{"compound": "monoclinic Ga2O3", "system": "beryllium–gallium complex (Be_{Ga}–Ga_{i})", "method": "PBE0", "remark": "Be_Ga–Ga_i(+2) has rearranged away from the named sites", "binding energy (positive if they attract) (Be_Ga(-1) + Ga_i(+3) → Be_Ga–Ga_i(+2)) [eV]": 3.07}
{"compound": "alpha-Al2O3", "space_group": "R-3c, #167", "system": "hafnium–zinc complex (HfAl–ZnAl)", "method": "r²SCAN", "remark": "Hf_Al–Zn_Al(-2) is lower with its parts further apart", "binding energy (positive if they attract) (Hf_Al(-1) + Zn_Al(-1) → Hf_Al–Zn_Al(-2)) [eV]": 0.08}
{"compound": "α-quartz SiO2", "space_group": "P3221, #154", "system": "carbon–gallium complex (CO–GaSi)", "method": "PBE0", "remark": "C_O–Ga_Si(+1) has rearranged away from the named sites; C_O–Ga_Si can rearrange into a lower defect", "binding energy (positive if they attract) (C_O(+2) + Ga_Si(-1) → C_O–Ga_Si(+1)) [eV]": 4.38}
{"compound": "zinc-blende SiGe", "space_group": "F-43m, #216", "system": "tin–vacancy complex (SnGe–VGe), atomically ordered alloy", "method": "r²SCAN", "remark": "Sn_Ge–v_Ge(-1) can rearrange into a lower defect; Sn_Ge(0) can rearrange into a lower defect; v_Ge(-1) can rearrange into a lower defect", "binding energy (positive if they attract) (Sn_Ge(0) + v_Ge(-1) → Sn_Ge–v_Ge(-1)) [eV]": 0.42}
{"compound": "AlN", "system": "germanium–yttrium complex (GeAl–YAl)", "method": "HSE", "binding energy (positive if they attract) (Fermi level at the valence band's top) [eV]": -0.09, "binding energy (positive if they attract) (Fermi level at mid-gap) [eV]": 0.02, "binding energy (positive if they attract) (between neutral defects) [eV]": 0.42}
{"compound": "4H-SiC", "system": "silicon–hydrogen complex (Si_{C}–H_{i})", "method": "r²SCAN", "binding energy (positive if they attract) (Si_C(0) + H_i(+1) → Si_C–H_i(+1)) [eV]": 0.53, "binding energy (positive if they attract) (Si_C(0) + H_i(-1) → Si_C–H_i(-1)) [eV]": 0.28}
{"compound": "Si2N2O", "space_group": "Cmc21", "system": "P on Si's site next to interstitial H", "method": "HSE", "binding energy (positive if they attract) (P_Si(+1) + H_i(-1) → P_Si–H_i(0)) [eV]": 1.46, "binding energy (positive if they attract) (P_Si(-1) + H_i(-1) → P_Si–H_i(-2)) [eV]": 0.33}
{"compound": "beta-Si3N4", "system": "aluminum–silicon complex (AlSi–SiN)", "method": "r²SCAN", "binding energy (positive if they attract) (Al_Si(0) + Si_N(+2) → Al_Si–Si_N(+2)) [eV]": 2.38, "binding energy (positive if they attract) (Al_Si(-1) + Si_N(+1) → Al_Si–Si_N(0)) [eV]": -0.09, "binding energy (positive if they attract) (Al_Si(-1) + Si_N(-1) → Al_Si–Si_N(-2)) [eV]": -1.03}